Simulation summary

compound & space group & method & result \\
\hline
Hg6SSe2Te3 & #156 & Stillinger-Weber (force field) & unit cell volume 362.6 Å³; number of atoms in the cell 12 \\
CuGa2Al6 & Immm & r²SCAN & unit cell volume 317.2 Å³; number of atoms in the cell 18; volume per atom 17.62 Å³ \\
Na2Li4MnCl8 & I4/mmm & r2SCAN+rVV10 & unit cell volume (Z = 2) 587.4 Å³; volume per atom 19.58 Å³ \\
Ag5Sc & #216 & GGA-PBEsol & unit cell volume 434.3 Å³; number of formula units Z 4; volume per atom 18.10 Å³ \\
wurtzite CdTe & P63mc & WC & unit cell volume 135.8 Å³; number of atoms in the cell 4 \\
C2N2Se & #64 & r2SCAN+D3(BJ) & unit cell volume (Z = 8) 817.2 Å³ \\
BiFe & #2 & r2SCAN+rVV10 & unit cell volume (48 atoms) 1143 Å³; volume per atom 23.82 Å³ \\
antifluorite K2O & Fm-3m & HSE & unit cell volume 261.7 Å³; number of atoms in the cell 12; volume per atom 21.81 Å³ \\